Computed values

formula  symmetry  functional  remark  result
tetragonal NiAgCu₂  I4/mmm  SevenNet-0 (machine-learned potential)  -  volume of the unit cell 104.7 Å³; number of formula units Z 2; volume per atom 13.08 Å³
Fe3Pd5  P4/mmm  r2SCAN  -  volume of the unit cell (Z = 1) 112.2 Å³
monoclinic InAl₃BN₅  P2₁  HSE06  -  volume of the unit cell (20 atoms) 202.2 Å³
hexagonal YAl(BO₃)₂  P6₃/m  r2SCAN  -  volume of the unit cell 195.4 Å³; number of atoms in the cell 20
Tl2In2IClBr2  P4mm  LDA  -  volume of the unit cell (8 atoms) 235.7 Å³
trigonal Cd₃ZnS₃Te  P3m1  Stillinger-Weber (force field)  -  volume of the unit cell (8 atoms) 202.9 Å³
Ta2VN3  P-6  PBE  -  volume of the unit cell (Z = 1) 65.11 Å³
tetragonal Nb₅C₄N  I4/m  r2SCAN  -  volume of the unit cell 223.4 Å³; number of atoms in the cell 20
cubic Li₂Pt₃B  P4₃32  rVV10  -  volume of the unit cell (24 atoms) 327.6 Å³
Cu5Au4Si  Cmmm  r2SCAN  -  volume of the unit cell (Z = 2) 279.8 Å³; volume per atom 13.99 Å³
Ba2CuSbO6  P4/mmm  r2SCAN  -  volume of the unit cell (10 atoms) 132.2 Å³
B4 magnesium selenide  -  PET-OMat-S (machine-learned potential)  -  volume of the unit cell 107.8 Å³; number of formula units Z 2
orthorhombic TlTaS₃  Pnma  vdW-DF3-opt2  -  volume of the unit cell 457.8 Å³; number of atoms in the cell 20
tetragonal silver aluminium diselenide (AgAlSe₂)  P4̄m2  PBEsol  -  volume of the unit cell (4 atoms) 96.41 Å³; volume per atom 24.10 Å³
rock salt yttrium monoarsenide  -  PBEsol  -  volume of the unit cell (Z = 4) 190.1 Å³; volume per atom 23.76 Å³
RaAuO2  P4/mmm  r2SCAN+rVV10  -  volume of the unit cell (4 atoms) 70.92 Å³; volume per atom 17.73 Å³
tetragonal MgMnSe₂  P4/mmm  LDA  not the ground state  volume of the unit cell (12 atoms) 220.4 Å³; volume per atom 18.37 Å³
trigonal SnSi₅C₆  P3m1  PBEsol  -  volume of the unit cell 134.5 Å³; number of atoms in the cell 12; volume per atom 11.21 Å³
orthorhombic GeSiC  Imm2  vdW-DF3-opt2  -  volume of the unit cell 172.4 Å³; number of atoms in the cell 12
tetragonal KFeCuAs₂  I4̄m2  r2SCAN  -  volume of the unit cell 213.0 Å³; number of atoms in the cell 10
monoclinic V₂Pt₃S₃Se₇  Cm  r2SCAN+D3(BJ)  -  volume of the unit cell 612.5 Å³; number of formula units Z 2
orthorhombic Ca₃SnH₂  Cmcm  r2SCAN  -  volume of the unit cell 526.3 Å³; number of atoms in the cell 24
Si4SeS3  P-1  r2SCAN+D4  -  volume of the unit cell (16 atoms) 321.3 Å³
tetragonal YbGa₄  I4/mmm  r2SCAN  -  volume of the unit cell (10 atoms) 193.6 Å³; volume per atom 19.36 Å³